Q: What does DFT (r2SCAN) give for La2Ni2Zn15 (R-3m)?
A: The zinc 3d occupation number per atom is 10 and the occupied Zn 3d band center relative to the Fermi level is -7.57 eV.

Task: estimate the r²SCAN+rVV10 result for monoclinic C$_{12}$H$_{17}$PS$_3$ (P2$_1$).
Answer: carbon 2p occupation number per atom 3.2, hydrogen 1s occupation number per atom 0.7, centre of gravity of the occupied H 1s states with respect to the top of the valence band -5.71 eV, phosphorus 3p occupation number per atom 2.7, sulfur 3p occupation number per atom 4.4 and centre of gravity of the occupied S 3p states with respect to the top of the valence band -1.93 eV

Q: What does DFT (r2SCAN) give for orthorhombic YRuB$_4$ (Pbam)?
A: The yttrium 4d occupation number per atom is 2.0, the occupied Y 4d band center relative to the Fermi level is -4.24 eV, the ruthenium 4d occupation number per atom is 7.0, the occupied Ru 4d band center relative to the Fermi level is -3.33 eV, the boron 2p occupation number per atom is 2.5 and the occupied B 2p band center relative to the Fermi level is -4.75 eV.

Task: estimate the DFT (r2SCAN) result for Na3Cr3SnS8 (R-3m).
Answer: chromium 3d occupation number per atom 4.6, centre of gravity of the occupied Cr 3d states with respect to the top of the valence band -1.76 eV, tin 5s occupation number per atom 1.2, centre of gravity of the occupied Sn 5s states with respect to the top of the valence band -7.72 eV, tin 5p occupation number per atom 2.0 and sulfur 3p occupation number per atom 4.8